{"formula": "LaMn9Si4", "sg": "I4/mcm", "xc": "DFT-PBE", "remark": "other calculations of this phase find no net moment", "net magnetic moment [μB/formula unit]": 6.59}
{"formula": "rhombohedral LiSc2Te4", "sg": "R-3m", "xc": "DFT-r2SCAN", "net magnetic moment [μB/formula unit]": 0.00}
{"formula": "BaIrZn3", "sg": "Imma", "xc": "r2SCAN+rVV10", "net magnetic moment [μB/formula unit]": 0.00}
{"formula": "monoclinic CaBe2F6", "sg": "C2", "xc": "DFT-HSE06", "net magnetic moment [μB/formula unit]": 0.00}
{"formula": "hexagonal PaNiAs", "sg": "P-6m2", "xc": "DFT-r2SCAN", "net magnetic moment [μB/formula unit]": 0.00}
{"formula": "orthorhombic Ca2HfO4", "sg": "Pbca", "xc": "r2SCAN+rVV10", "net magnetic moment [μB/formula unit]": 0.00}
{"formula": "orthorhombic Ta2Mn2FeAl", "sg": "Cmcm", "xc": "MS0", "remark": "another spin order may be lower", "net magnetic moment [μB/formula unit]": 3.16}
{"formula": "monoclinic Li60AgNb11O58(O2)", "sg": "Pm", "xc": "DFT-r2SCAN", "net magnetic moment [μB/formula unit]": 0.00}
{"formula": "BeP2O6", "sg": "C2/c", "xc": "r2SCAN+rVV10", "net magnetic moment [μB/formula unit]": 0.00}
{"formula": "rhombohedral La2MgSi2Te2", "sg": "R3m", "xc": "DFT-r2SCAN", "net magnetic moment [μB/formula unit]": 0.00}
{"formula": "triclinic AgSc15O16(SeO3)8", "sg": "P1", "xc": "DFT-r2SCAN", "net magnetic moment [μB/formula unit]": 0.00}
{"formula": "monoclinic Ba3PtZrSe3S3", "sg": "Cc", "xc": "DFT-r2SCAN", "net magnetic moment [μB/formula unit]": 0.00}